formula; symmetry; theory; result
MnCaSb3; No. 57; r2SCAN meta-GGA; "distance between the nearest manganese and antimony atoms 2.76 angstrom; Sb–Sb nearest-neighbor distance 2.96 angstrom; distance between the nearest calcium and antimony atoms 3.23 angstrom"
Al3Pt4Ca2; No. 64; r2SCAN meta-GGA; "distance between the nearest platinum and aluminum atoms 2.53 angstrom; distance between the nearest calcium and platinum atoms 2.96 angstrom"
ordered CuGeAs1.5P0.5; No. 5; r2SCAN meta-GGA; "distance between the nearest copper and phosphorus atoms 2.24 angstrom; distance between the nearest copper and arsenic atoms 2.35 angstrom; distance between the nearest germanium and phosphorus atoms 2.35 angstrom"
Sn2Al2La5; No. 64; r2SCAN meta-GGA; "Al–Al nearest-neighbor distance 2.66 angstrom; distance between the nearest lanthanum and tin atoms 3.28 angstrom"